Computed values

r2SCAN gives DyCdGa [P-62m] a resistivity at 300 K with current parallel to a of 80 μΩ·cm and a resistivity parallel to c at 300 K of 24 μΩ·cm.
r²SCAN+SOC gives holes in the valence band of potassium hydroxide [No. 14] a Seebeck coefficient (1e+18 cm⁻³ doping, 900 K) of 780 uV/K, a Seebeck coefficient (1e+19 cm⁻³ doping, 900 K) of 582 uV/K, a Seebeck coefficient (1e+20 cm⁻³ doping, 900 K) of 383 uV/K and a Seebeck coefficient (1e+21 cm⁻³ doping, 900 K) of 188 uV/K.
HISS predicts that Fr5CuO2Te [P4/mmm] (-3% biaxial strain in the (110) plane) has a lowest Γ-point phonon frequency excluding acoustic modes (imaginary reported as negative) of 26.05 cm-1.
r2SCAN predicts that RhNb₂Ti [No. 99] has a wavelength of the dip in R(λ) of 460 nm and a reflectance R(λ_dip) of 52 %.
HSE06 gives lanthanum nickel manganite [No. 14] a max. abs. magnetic moment per Mn atom (within atomic spheres) of 2.72 μB and a max. abs. magnetic moment per Ni atom (within atomic spheres) of 1.67 μB. Experiment gives La2NiMnO6 (double perovskite) an ordered moment of 3 μB (ceramic, for Mn, neutron diffraction) and an ordered moment of 1.9 μB (ceramic, for Ni, neutron diffraction).
rev-vdW-DF2 predicts that ordered In₀.₂₅Al₀.₇₅Bi [No. 156] has a lowest Γ-point phonon frequency excluding acoustic modes (imaginary reported as negative) of 25.87 cm-1.
r²SCAN+rVV10 gives C16H10CdN4O4S2 [P-1] an effective mass of electrons of 16.00 m₀.
r²SCAN+rVV10 predicts that C₆H₄Cl₂N₂Ni [No. 62] has a net magnetization of 0.00 μ_B/atom.
r²SCAN with HSE06 band edges predicts that a C substitutional on O in W₂Sr₃O₉ [No. 15] (8f site at (0.24, 0.43, 0.26), most favorable growth conditions for the defect) has an E_f(q = +4, EF = E_VBM) of -6.77 eV, an E_f(q = +3, EF = E_VBM) of -3.62 eV, an E_f(q = +2, EF = E_VBM) of -1.64 eV, an E_f(q = +1, EF = E_VBM) of 1.09 eV, an E_f(q = -1, EF = E_VBM) of 7.17 eV and an E_f(q = -2, EF = E_VBM) of 9.95 eV.
r2SCAN gives Ga₆Sr₅O₁₄ [No. 14] (evaluated at temperature T = 300 K) a single-grain lattice thermal conductivity κl (a axis, 100 nm grain) of 1.4 W/mK, a κL ∥ b (within one 100 nm grain) of 1.4 W/mK and a lattice thermal conductivity κL of an individual 100 nm crystallite along the c axis of 1.0 W/mK.
HSE06 predicts that a pair made of a F substitutional on O and a Zr substitutional on Hf in hafnium oxide [No. 29] has a binding energy of the complex (positive = bound) for F(O)⁺ + Zr(Hf)⁰ -> (F(O)-Zr(Hf))⁺ of 0.00 eV and a binding energy of the complex (positive = bound) for F(O)⁰ + Zr(Hf)⁰ -> (F(O)-Zr(Hf))⁰ of 0.33 eV.
r2SCAN gives cuprosklodowskite (CuU₂Si₂O₁₀(OH)₂·6H₂O) a theoretical minimum direct energy gap of 1.91 eV and a theoretical Eg (with SOC) of 1.85 eV.
r2SCAN predicts that the (001) surface of Si₁₆BC₁₄N [No. 25] (remark: may be polar) has an E_surf of 3.02 J m⁻².
HSE06 gives Zn₂CuSc [No. 225] an average DOS within approximately ±0.2 eV of the Fermi level of 0.300 states/eV per atom and an average Fermi velocity of 6.860 10⁵ m/s.
r²SCAN+SOC gives free carriers (electrons) in barium selenite [No. 11] a peak thermoelectric power factor per relaxation time at 300 K of 10 ×10¹⁰ W/(m K² s), a peak thermoelectric power factor per relaxation time at 600 K of 23 ×10¹⁰ W/(m K² s) and a peak thermoelectric power factor per relaxation time at 900 K of 34 ×10¹⁰ W/(m K² s).
r2SCAN gives the (001) surface of TaNi [Cmcm] (no spin) an E_surf of 2.70 J m⁻².
r²SCAN with HSE06 band edges predicts that a vanadium substitutional on Cu in AlCu₂BSe₄ [No. 82] (Wyck. 2a, frac. coords. 0 0 0, most defect-favoring growth limit) has an E_f(q = +2, EF = E_VBM) of 2.02 eV, an E_f(q = +1, EF = E_VBM) of 2.35 eV, an E_f(q = 0, EF = E_VBM) of 3.99 eV, an E_f(q = -1, EF = E_VBM) of 5.78 eV, an E_f(q = -2, EF = E_VBM) of 8.11 eV and an E_f(q = -3, EF = E_VBM) of 10.91 eV.
r2SCAN gives Ti₁₁Ba₄O₂₆ [No. 1] an elastic stiffness C24 of -6.0 GPa, an elastic stiffness C25 of -0.7 GPa, an elastic stiffness C26 of 1.2 GPa, an elastic stiffness C34 of -15.6 GPa, an elastic stiffness C35 of -0.6 GPa and an elastic stiffness C36 of 0.0 GPa.
r2SCAN gives GaPtPdNi [No. 216] a CIELAB lightness of 74, a redness (a*) of 0.00, a b* value of -6 and a CIE 1976 a,b chroma of 6.
r²SCAN+rVV10 predicts that Bi₁₂Rh₃Fe [No. 148] has a bulk elastic modulus of 73 GPa.
r2SCAN gives TiSrAsO [No. 186] a net magnetization of 0.14 T and a spin polarization P at the Fermi energy of 96 %.
r2SCAN gives Ta₂Y₄Ge₃C₃ [No. 15] a volume of 17.8 Å³/atom.
r2SCAN gives PrInO3 [Pnma] (at 600 K) a phonon frequency below which 50% of the heat is carried for a grain size of 100 nm of 61 cm-1 and a phonon frequency below which 90% of the heat is carried for a grain size of 100 nm of 368 cm-1.
r²SCAN+rVV10 with HSE06 band edges gives cubic SrN₂O₆(100) deposited on cubic GaAs(100) a valence band offset ΔEv (positive if lower in the substrate) of -4.58 eV and a conduction band offset ΔEc (positive if lower in the substrate) of -0.11 eV.